First-principles data

r²SCAN+rVV10 gives BiPSe4 in C2/c, #15 an average Bader volume of Bi of 27.0 Å³, an average Bader volume of P of 15.2 Å³ and an average Bader volume of Se of 35.1 Å³. r2SCAN gives Ti5Sn3As in P6_3/mcm, #193 a 3d orbital population per Ti atom (occupied states) of 3.0, an occupied Ti 3d band center relative to the Fermi level of -1.60 eV, a 5s orbital population per Sn atom (occupied states) of 1.4, an occupied Sn 5s band center relative to the Fermi level of -7.97 eV, a 5p orbital population per Sn atom (occupied states) of 3.1 and an occupied Sn 5p band center relative to the Fermi level of -2.94 eV.